Simulation summary

ScBC in Cmcm by r2SCAN with the coupling to phonons → Sommerfeld coefficient γ in r2SCAN 1.60 mJ/(mol K²)